When Zr3Pd2N (zirconium palladium nitride) (space group Cmmm, #65) is calculated with r2SCAN, the color coordinate L* is 76, the a* value is 0.00, the CIELAB b* is 1 and the chroma (C*ab) is 1.

When CaPd intermetallic (space group Cmcm, #63) is calculated with r2SCAN, the color coordinate L* is 77, the a* value is 4, the CIELAB b* is 6 and the chroma (C*ab) is 8.

We ran r2SCAN on Sc4HfPt5 intermetallic (space group P4/mmm, #123) and found that its color coordinate L* is 77, its a* value is -5, its CIELAB b* is 47 and its chroma (C*ab) is 47.

We ran r2SCAN on W7Cr intermetallic (space group R-3m, #166) and found that its color coordinate L* is 80, its a* value is 0.00, its CIELAB b* is 2 and its chroma (C*ab) is 2.